## IrAlSi (Pmn21)
r2SCAN results
energy above hull: 9 meV/atom
cohesive energy: 5.86 eV/atom
states at Fermi level: 0.29 per eV per atom
unenhanced Sommerfeld coefficient: 2.04 mJ/(mol K²)
density: 9.55 g/cm³
formation energy with spin-orbit coupling: -0.716 eV/atom

## tetragonal ZrAu<sub>2</sub> (#139)
r2SCAN results
energy above hull: 0.0 meV/atom
cohesive energy: 4.82 eV/atom
states at Fermi level: 0.34 per eV per atom
unenhanced Sommerfeld coefficient: 2.40 mJ/(mol K²)
density: 14.32 g/cm³
formation energy with spin-orbit coupling: -0.668 eV/atom